First-principles data

formula; space group; system; method; Sommerfeld coefficient γ [mJ/(mol K²)]
NbWSiC3; P3m1; ε_biax = -0.8% in the (10-10) plane; PBEsol+DMFT; 6.372
HfMo2Ga2; P4/mbm; -; PBEsol+DMFT; 5.205
SrNiGe3; Fmm2; -; PBEsol+DMFT; 4.135
La2Co2NiPt; Imm2; -; PBEsol+DMFT; 30.222
RbCo2Se2; I4/mmm; same cell size and shape as CsCo2Se2; PBEsol+DMFT; 36.030
V2InN; R3m; -; PBEsol+DMFT; 10.324
V4NO; I4_1md; -; PBEsol+DMFT; 13.530
VFeRhPt; Pmmm; +0.5% strain applied along the [001] axis; PBEsol+DMFT; 32.604
TiAu4; I4/m; -; PBEsol+DMFT; 8.650
ZrNbSi2; P-6m2; under 5 GPa; PBEsol+DMFT; 4.936
LaCoGe; P4/nmm; same cell size and shape as LaCoSi; PBEsol+DMFT; 8.304
Mo2STe3; P3m1; ε_biax = +1% in the (0001) plane; PBEsol+DMFT; 1.302